Calculated properties

formula; symmetry; theory; remark; result
Ra₄Bi₂O; I4mm; r2SCAN+rVV10; -; "κ_lat along the a axis at 300 K from the phonon Boltzmann equation in r2SCAN 1.07 W/m·K; lattice contribution to the thermal conductivity along b at 300 K (Boltzmann transport, r2SCAN meta-GGA) 1.07 W/m·K; lattice thermal conductivity along [001] at 300 K obtained by solving the BTE with r2SCAN force constants 0.61 W/m·K; cutoff MFP giving half of the total lattice thermal conductivity at 300 K by the BTE with the r2SCAN meta-GGA 15.1 nm; isotopically pure average lattice thermal conductivity at 300 K (r2SCAN, BTE) 0.92 W/m·K; r2SCAN BTE 4ph share of heat-carrying phonon scattering at T = 300 K 10.6 %"
Li₂Ti₆O₁₃; C2/m; r2SCAN meta-GGA; -; "κ_lat along the a axis at 300 K from the phonon Boltzmann equation in r2SCAN 3.33 W/m·K; lattice contribution to the thermal conductivity along b at 300 K (Boltzmann transport, r2SCAN meta-GGA) 6.32 W/m·K; lattice thermal conductivity along [001] at 300 K obtained by solving the BTE with r2SCAN force constants 5.61 W/m·K; cutoff MFP giving half of the total lattice thermal conductivity at 300 K by the BTE with the r2SCAN meta-GGA 26.0 nm; isotopically pure average lattice thermal conductivity at 300 K (r2SCAN, BTE) 5.14 W/m·K; r2SCAN BTE 4ph share of heat-carrying phonon scattering at T = 300 K 14.0 %"
BaBi₂O₄; C2/m; r2SCAN+rVV10; -; "κ_lat along the a axis at 300 K from the phonon Boltzmann equation in r2SCAN 0.93 W/m·K; lattice contribution to the thermal conductivity along b at 300 K (Boltzmann transport, r2SCAN meta-GGA) 5.06 W/m·K; lattice thermal conductivity along [001] at 300 K obtained by solving the BTE with r2SCAN force constants 1.32 W/m·K; cutoff MFP giving half of the total lattice thermal conductivity at 300 K by the BTE with the r2SCAN meta-GGA 10.3 nm; isotopically pure average lattice thermal conductivity at 300 K (r2SCAN, BTE) 2.44 W/m·K; r2SCAN BTE 4ph share of heat-carrying phonon scattering at T = 300 K 8.5 %"
AgZn₂GaS₄; I4̄2m; r2SCAN+rVV10; -; "κ_lat along the a axis at 300 K from the phonon Boltzmann equation in r2SCAN 4.79 W/m·K; lattice contribution to the thermal conductivity along b at 300 K (Boltzmann transport, r2SCAN meta-GGA) 4.79 W/m·K; lattice thermal conductivity along [001] at 300 K obtained by solving the BTE with r2SCAN force constants 4.09 W/m·K; cutoff MFP giving half of the total lattice thermal conductivity at 300 K by the BTE with the r2SCAN meta-GGA 71.8 nm; isotopically pure average lattice thermal conductivity at 300 K (r2SCAN, BTE) 4.63 W/m·K; r2SCAN BTE 4ph share of heat-carrying phonon scattering at T = 300 K 24.9 %"
CdWN2; P63/mmc; r2SCAN meta-GGA; "without scattering by electrons; metallic, and in good metals electrons carry most of the heat; the lattice part leaves out scattering by electrons, so may be too high"; "κ_lat along the a axis at 300 K from the phonon Boltzmann equation in r2SCAN 23.60 W/m·K; lattice contribution to the thermal conductivity along b at 300 K (Boltzmann transport, r2SCAN meta-GGA) 23.60 W/m·K; lattice thermal conductivity along [001] at 300 K obtained by solving the BTE with r2SCAN force constants 3.15 W/m·K; isotopically pure average lattice thermal conductivity at 300 K (r2SCAN, BTE) 17.51 W/m·K; phonon thermal conductivity κph in the direction where it is highest, from the Boltzmann equation with r2SCAN at 300 K 23.60 W/m·K"
antiperovskite Ca₃BiN; Pm3̄m; r2SCAN meta-GGA; -; "κ_lat along the a axis at 300 K from the phonon Boltzmann equation in r2SCAN 5.11 W/m·K; lattice contribution to the thermal conductivity along b at 300 K (Boltzmann transport, r2SCAN meta-GGA) 5.11 W/m·K; lattice thermal conductivity along [001] at 300 K obtained by solving the BTE with r2SCAN force constants 5.11 W/m·K; cutoff MFP giving half of the total lattice thermal conductivity at 300 K by the BTE with the r2SCAN meta-GGA 9.1 nm; isotopically pure average lattice thermal conductivity at 300 K (r2SCAN, BTE) 5.17 W/m·K; r2SCAN BTE 4ph share of heat-carrying phonon scattering at T = 300 K 8.0 %"
MoO2Br2; Cc; r2SCAN+D4; -; "κ_lat along the a axis at 300 K from the phonon Boltzmann equation in r2SCAN 0.66 W/m·K; lattice contribution to the thermal conductivity along b at 300 K (Boltzmann transport, r2SCAN meta-GGA) 2.49 W/m·K; lattice thermal conductivity along [001] at 300 K obtained by solving the BTE with r2SCAN force constants 3.34 W/m·K; r2SCAN BTE 4ph share of heat-carrying phonon scattering at T = 300 K 18.2 %; cutoff MFP giving half of the total lattice thermal conductivity at 300 K by the BTE with the r2SCAN meta-GGA 4.9 nm; isotopically pure average lattice thermal conductivity at 300 K (r2SCAN, BTE) 2.14 W/m·K"
InO; I4/mmm; r2SCAN meta-GGA; -; "κ_lat along the a axis at 300 K from the phonon Boltzmann equation in r2SCAN 25.13 W/m·K; lattice contribution to the thermal conductivity along b at 300 K (Boltzmann transport, r2SCAN meta-GGA) 25.13 W/m·K; lattice thermal conductivity along [001] at 300 K obtained by solving the BTE with r2SCAN force constants 20.35 W/m·K; cutoff MFP giving half of the total lattice thermal conductivity at 300 K by the BTE with the r2SCAN meta-GGA 120.0 nm; isotopically pure average lattice thermal conductivity at 300 K (r2SCAN, BTE) 23.56 W/m·K; r2SCAN BTE 4ph share of heat-carrying phonon scattering at T = 300 K 6.2 %"